First-principles data

Formula & Space group & Case & Functional & Result \\
\hline
AgPt$_3$La$_2$Si$_4$ & #115 & - & GGA-PBEsol & DOS near E$_F$ (about ±0.4 eV) 0.439 states/eV per atom; polycrystalline shear modulus in the Voigt-Reuss-Hill approximation 65.69 GPa; VRH Young's modulus 171.5 GPa; C11 239.0 GPa; C12 80.87 GPa; C13 115.2 GPa \\
CaRh2Ge2 & I4/mmm & Hf substituting for Ca, 1 in 5 & GGA-PBEsol & DOS near E$_F$ (about ±0.4 eV) 0.416 states/eV per atom \\